r²SCAN+rVV10, from the Fermi surface gives tetragonal LaSb2Zn (#129) a mean plasma energy ħω_p of 4.54 eV. r2SCAN gives Si(CN2)2 (Pn-3m) a mass per unit volume of 1.23 g/cm3 and an E_coh per atom of 5.79 eV/atom. r²SCAN+rVV10 gives cubic AlCl6NaRb2 (#225) a formation energy from the elements of -2.15 eV/atom. linear response in PBEsol predicts that tetragonal IrPb3Sr (#107) has a λep of 0.43. r²SCAN with the coupling to phonons predicts that PtCuBe2 (I4/mmm) has a r2SCAN Sommerfeld coefficient of 4.45 mJ/(mol K²). DD-r²SCANH predicts that monoclinic NaO8S2Sc (#12) has a DD-r2SCANH minimum direct gap minus fundamental gap of 0.00 eV. vdW-DF-C09 gives a two-dimensional structure of hexagonal niobium diselenide (NbSe2) (#194) (4 layers thick) a density of states within about 0.2 eV of the Fermi energy of 0.921 states/eV per atom. HSE06 predicts that rhombohedral lanthanum oxyfluoride (#166) has a computed Eg^dir of 5.87 eV. r2SCAN predicts that ThFe2Si2 (I4/mmm) has a formation energy from the elements of -0.54 eV/atom. r2SCAN predicts that CsCl-type RuTi has a mass per unit volume of 8.58 g/cm3, an E_coh per atom of 6.33 eV/atom and a density of states at the Fermi level of 0.23 per eV per atom. r²SCAN, from the Fermi surface gives hexagonal Cu2IY2 (#187) a mean plasma energy ħω_p of 2.68 eV. PET-OMat-S (machine-learned potential) gives trigonal Al3NP2 (#156) a G_VRH of 45.10 GPa, a polycrystalline Young's modulus (Hill) of 116.8 GPa, a second-order elastic constant C11 of 147.7 GPa, a second-order elastic constant C12 of 60.04 GPa, a second-order elastic constant C13 of 59.61 GPa and a second-order elastic constant C33 of 213.1 GPa. PBE predicts that monoclinic Gd2LiO6Ta (#14) has a computed bandgap energy of 3.38 eV. r²SCAN+rVV10 gives K4SrU3O12 (Im-3m) (remark: without LO-TO splitting) a highest Γ-point phonon frequency of 796 1/cm. HSE06 predicts that orthorhombic selenium(IV) oxide (SeO2) (#40) has a computed Eg^dir of 5.45 eV. PBE gives cubic BIr3Lu (#221) a volume of 14.8 Å3/atom.